As1 Mn3 P2 Ru3 [P-6, No. 174]; DFT-PBEsol; volume of the conventional unit cell (Z = 1) 119.4 Å³
Hf1 S8 Ta1 Zr2 [P3m1, No. 156]; PBE+D3(BJ); unit cell volume (Z = 2) 499.9 Å³; volume per atom 20.83 Å³
Hg3 S2 Se1 [P6₃mc, No. 186]; PET-OMat-S (machine-learned potential); volume of the conventional unit cell (12 atoms) 339.1 Å³; volume per atom 28.26 Å³
As5 Ga1 In5 N1 [Cm, No. 8]; PET-OMat-S (machine-learned potential); volume of the conventional unit cell 624.5 Å³; number of formula units Z 2
Ag1 Ca5 [P4/mmm, No. 123]; DFT (r2SCAN); cell volume 220.4 Å³; number of formula units Z 1; volume per atom 36.74 Å³
ordered Mg₀.₂₅Cd₀.₇₅Te [P-4m2, No. 115]; DFT (r2SCAN); unit cell volume 278.9 Å³; number of atoms in the cell 8
Hf2 S3 Se3 Sn1 [P3m1, No. 156]; vdW-DF-C09; volume of the conventional unit cell 206.3 Å³; number of atoms in the cell 9
Al2 Mn2 V3 [R-3m, No. 166]; DFT (r2SCAN); unit cell volume (hexagonal axes) 286.4 Å³; number of atoms in the cell 21; volume per atom 13.64 Å³
K2AgSbCl6 [Fm-3m]; DFT-PBEsol; unit cell volume (Z = 4) 1146 Å³
Pt6 Ti5 W1 [Cmmm, No. 65]; hybrid DFT (HSE06); unit cell volume 362.3 Å³; number of atoms in the cell 24
CdCr₂S₄ thiospinel; PBE+D3 (remark: D3 may have made this false); unit cell volume (Z = 8) 1053 Å³
Bi7 Ni6 Pd14 [R-3, No. 148]; DFT-PBE; unit cell volume (hexagonal axes) 1408 Å³; number of formula units Z 3